Calculated properties

crystal, space group, theory, remark, K/μ, longitudinal wave velocity [km s⁻¹], speed of sound (transverse waves) [km s⁻¹], mean sound velocity vm [km s⁻¹], Debye temperature TD [K], minimum lattice thermal conductivity κ_min [W m-1 K-1]
C₅Cl₂La₄, C2/m, r²SCAN, "metallic, and in good metals electrons carry most of the heat", 2.12, 4.29, 2.31, 2.58, 279, 0.66
NbSc₅, Cmmm, r²SCAN, "metallic, and in good metals electrons carry most of the heat", 2.33, 5.18, 2.71, 3.03, 316, 0.72
Sc3Zr4Ti, Pmm2, r²SCAN, "metallic, and in good metals electrons carry most of the heat", 1.96, 5.13, 2.83, 3.15, 331, 0.75
Ag₃Pd₂Sr, P6/mmm, r²SCAN, "metallic, and in good metals electrons carry most of the heat", 2.40, 4.03, 2.09, 2.34, 255, 0.62
Bi₂IO₄Yb, P4/mmm, r²SCAN, -, 1.74, 3.83, 2.18, 2.43, 275, 0.66
Ni3O4, Cmmm, r2SCAN+U, -, 1.86, 7.02, 3.93, 4.37, 606, 1.8
PtRh₄Ti₅, P4/mmm, r²SCAN, "metallic, and in good metals electrons carry most of the heat", 2.99, 5.47, 2.63, 2.96, 358, 0.99
ZrPdZnAl, F-43m, r²SCAN, "metallic, and in good metals electrons carry most of the heat", 3.93, 5.04, 2.20, 2.48, 291, 0.81
Fe3Co8Ga5, R-3m, r²SCAN, "metallic, and in good metals electrons carry most of the heat", 2.00, 5.97, 3.27, 3.64, 480, 1.4
NOSc₂, C2/c, r²SCAN, "metallic, and in good metals electrons carry most of the heat", 1.36, 9.43, 5.74, 6.34, 845, 2.3
Y4SbPTe2, P2/m, r2SCAN+rVV10, "metallic, and in good metals electrons carry most of the heat", 1.62, 4.75, 2.76, 3.06, 302, 0.63
rutile MoO₂, -, r2SCAN+U, -, 2.46, 7.85, 4.03, 4.52, 595, 1.7
Au₄Pd₄Ti, I4/mmm, r²SCAN, "metallic, and in good metals electrons carry most of the heat", 3.30, 4.06, 1.88, 2.12, 251, 0.69
LaY4Ag5, P4/mmm, r²SCAN, "metallic, and in good metals electrons carry most of the heat", 2.49, 3.87, 1.98, 2.22, 227, 0.52
Fe₃Hf₂Sn, P6₃/mmc, r²SCAN, "metallic, and in good metals electrons carry most of the heat", 1.81, 4.56, 2.57, 2.86, 338, 0.85
AlLa₂Si₃Zn₄, P4̄m2, r²SCAN, "metallic, and in good metals electrons carry most of the heat", 1.82, 5.07, 2.86, 3.18, 355, 0.85